We ran DFT (r2SCAN) on NbP2 (niobium phosphide) (C2/m, no. 12) and found that its absorptance averaged over the solar spectrum in the opaque limit is 53 %, its daylight transmittance of a 10 nm film is 22 %, its energy width ΔE of the hyperbolic window is 0.00 eV and its average interband ε₂ between 800 and 2500 nm is 14.